When LiGeTaO5 [P21/c] (at 600 K) is calculated with r²SCAN, the cubic-to-harmonic force ratio in percent at classical thermal displacements is 21, the percentage contribution of four-phonon processes to the scattering of heat-carrying phonons is 14 and the coherences' conductivity κC as a percentage of total lattice thermal conductivity is 24.

We ran r²SCAN on the (011) surface of Sn(SeO3)2 [P21/c] (ending in O over Se and O) and found that its calculated surface band gap is 2.56 eV.

We ran r²SCAN+D3(BJ) on AsSe [No. 14] (at a pressure of 4 GPa) and found that its longest Se–X distance (X = first-shell neighbor) is 2.417 Å and its volume change is -14.77 %.

We ran r²SCAN on the (100) surface of UMoC2 [Pnma] (ending in UMo over C) and found that its surface energy is 3.2 J/m^2.